Simulation summary

Crystal & Symmetry & Theory & Result \\
\hline
La2Ir3Ge5 & Ibam & r²SCAN & conventional cell volume (Z = 4) 758.0 Å³ \\
Mn$_{2}$ZnAl & P4/mmm & PET-OMat-S (machine-learned potential) & conventional cell volume (Z = 1) 53.41 Å³ \\
Ag2MnSbSe4 & Pmn21 & r2SCAN+rVV10 & conventional cell volume 431.4 Å³; number of formula units Z 2 \\
AlIn$_{2}$P$_{2}$As & Cm & PBEsol & conventional cell volume (24 atoms) 585.8 Å³; volume per atom 24.41 Å³ \\